{"formula": "As₃Se₂S", "sg": "P3̄m1, No. 164", "xc": "r²SCAN with spin-orbit coupling", "signed inversion gap at the r2SCAN level (positive if normal, negative if inverted) [eV]": -0.14}